We ran r2SCAN+rVV10 on monoclinic cesium lanthanum cerium telluride Cs3LaCe2Te6 [C2/m, no. 12] and found that its magnetic moment per atom is 0.00 μB per atom. We ran r2SCAN+rVV10 on orthorhombic intermetallic Ba3Au [Cmcm, no. 63] and found that its magnetic moment per atom is 0.13 μB per atom. When hexagonal titanium manganese silicide Ti2MnSi3 [P6_3/mmc, no. 194] is calculated with r2SCAN meta-GGA, the magnetic moment per atom is 0.00 μB per atom. We ran r2SCAN+U+rVV10 on K2NaMnBr5 [Cmc21] and found that its magnetic moment per atom is 0.00 μB per atom.